Formula	Space group	Case	Theory	Result
ScTi2N2	C2/m	spin-orbit: if heavy	phonons alone in r2SCAN, at 300 K	phonon-limited resistivity at 300 K in r2SCAN, with any correction for spin-orbit coupling 38.60 μΩ cm; mean free path of electrons at 300 K in r2SCAN, with any correction for spin-orbit coupling 7.2 nm
TiW2Tc	F-43m	spin-orbit: if heavy	the Boltzmann equation for a metal (on r2SCAN's electron-phonon coupling, with PBEsol's spin-orbit correction)	phonon-limited resistivity at 300 K in r2SCAN, with any correction for spin-orbit coupling 7.36 μΩ cm; phonon-limited resistivity at 300 K along the best direction in r2SCAN, with any correction for spin-orbit coupling 7.36 μΩ cm; ratio of the highest to the lowest resistivity by direction in r2SCAN, with any correction for spin-orbit coupling 1.00; mean free path of electrons at 300 K in r2SCAN, with any correction for spin-orbit coupling 15.5 nm; Drude lifetime of the electrons at 300 K in r2SCAN, with any correction for spin-orbit coupling 19.0 fs; resistivity at 300 K of a square wire 8 nm wide in r2SCAN, with any correction for spin-orbit coupling 22.6 μΩ cm
Pd5Ag3Au4	P-4m2	spin-orbit: if heavy	the Boltzmann equation for a metal (on r2SCAN's electron-phonon coupling, with PBEsol's spin-orbit correction)	phonon-limited resistivity at 300 K in r2SCAN, with any correction for spin-orbit coupling 4.16 μΩ cm; phonon-limited resistivity at 300 K along the best direction in r2SCAN, with any correction for spin-orbit coupling 3.52 μΩ cm; ratio of the highest to the lowest resistivity by direction in r2SCAN, with any correction for spin-orbit coupling 1.86; mean free path of electrons at 300 K in r2SCAN, with any correction for spin-orbit coupling 57.8 nm; Drude lifetime of the electrons at 300 K 72.8 fs; resistivity at 300 K of a square wire 8 nm wide in r2SCAN, with any correction for spin-orbit coupling 36.4 μΩ cm
BaAu2	P6/mmm	spin-orbit: if heavy	the Boltzmann equation for a metal (on r2SCAN's electron-phonon coupling, with PBEsol's spin-orbit correction)	phonon-limited resistivity at 300 K in r2SCAN, with any correction for spin-orbit coupling 20.08 μΩ cm; phonon-limited resistivity at 300 K along the best direction in r2SCAN, with any correction for spin-orbit coupling 16.71 μΩ cm; ratio of the highest to the lowest resistivity by direction in r2SCAN, with any correction for spin-orbit coupling 2.01; mean free path of electrons at 300 K in r2SCAN, with any correction for spin-orbit coupling 12.4 nm; Drude lifetime of the electrons at 300 K in r2SCAN, with any correction for spin-orbit coupling 14.4 fs; resistivity at 300 K of a square wire 8 nm wide in r2SCAN, with any correction for spin-orbit coupling 34.1 μΩ cm
KZn2Sb2	I4/mmm	spin-orbit: if heavy	the Boltzmann equation for a metal (on r2SCAN's electron-phonon coupling, with PBEsol's spin-orbit correction)	phonon-limited resistivity at 300 K in r2SCAN, with any correction for spin-orbit coupling 35.15 μΩ cm; phonon-limited resistivity at 300 K along the best direction 23.53 μΩ cm; ratio of the highest to the lowest resistivity by direction 123.56; mean free path of electrons at 300 K in r2SCAN, with any correction for spin-orbit coupling 7.7 nm; Drude lifetime of the electrons at 300 K in r2SCAN, with any correction for spin-orbit coupling 8.4 fs; resistivity at 300 K of a square wire 8 nm wide in r2SCAN, with any correction for spin-orbit coupling 31.5 μΩ cm